DFT-PBEsol predicts that VSnS₄ (space group Imma) (remark: another spin order may be lower) has a net moment of 0.73 μB per formula unit. DFT (r2SCAN) predicts that Tl₂Ti₃MnO₉ (space group C2/m) (remark: another spin order may be lower) has a net moment of 3.0 μB per formula unit. DFT (r2SCAN) gives Mn₄CrGaO₇ (space group P6₃/mmc) a net moment of 0.00 μB per formula unit. PBE+U gives Na₂Co₃PdO₆ (space group C2/m) (remark: another spin order may be lower) a net moment of 3.0 μB per formula unit. DFT (r2SCAN) predicts that CaGe₂ (space group P6₃mc) has a net moment of 0.00 μB per formula unit. r2SCAN+U predicts that Ce5V2O12 (space group C2/m) has a net moment of 6.00 μB per formula unit. DFT (r2SCAN) gives FePdAgAu (space group P4mm) a net moment of 3.49 μB per formula unit. DFT (r2SCAN) gives HgCrO₃ (space group P4/mbm) (remark: another spin order may be lower) a net moment of 2.0 μB per formula unit. r2SCAN+rVV10 gives hexagonal TcOF₄ a net moment of 0.00 μB per formula unit. DFT (r2SCAN) gives AlSb(BO₃)₂ (space group R3̄) a net moment of 0.00 μB per formula unit. HSE06+D3 predicts that GaClF₂ (space group P42₁2) has a net moment of 0.00 μB per formula unit. DFT (r2SCAN) gives KCuMn3S4 (space group Cmme) a net moment of 15.00 μB per formula unit. DFT (LDA) gives CrNi₂ (space group P6₃/mmc) (remark: doubtful) a net moment of 0.00 μB per formula unit. DFT-PBEsol predicts that Sc₂FeAlO₆ (space group C2/m) (remark: doubtful; another spin order may be lower) has a net moment of 2.26 μB per formula unit. DFT (r2SCAN) gives Ir₂NiSi (space group I4/mcm) a net moment of 0.5 μB per formula unit. DFT (r2SCAN) gives BiI₂Cl (space group C2/m) a net moment of 0.00 μB per formula unit. r2SCAN+rVV10 gives Ba₅Sb₂ (space group C2/c) a net moment of 0.00 μB per formula unit. DFT-PBEsol gives Fe2N (space group P-31m) a net moment of 2.76 μB per formula unit. r2SCAN+rVV10 gives In₄As₃P (space group Pmm2) a net moment of 0.00 μB per formula unit. DFT (r2SCAN) gives anatase HfO₂ a net moment of 0.00 μB per formula unit. DFT (r2SCAN) gives Gd₂Ir₆B (space group Fm3̄m) (remark: the magnetic order is undecided) a net moment of 0.00 μB per formula unit. r2SCAN+rVV10 predicts that Pr₃O₄Br (space group Cmcm) (remark: 4f moments left out) has a net moment of 0.00 μB per formula unit. hybrid DFT (HSE06) predicts that Cd₂In₃AlGe₂P₈ (space group P4̄) has a net moment of 0.00 μB per formula unit. DFT-PBEsol predicts that La₃Hg₁₃ (space group Amm2) has a net moment of 0.00 μB per formula unit.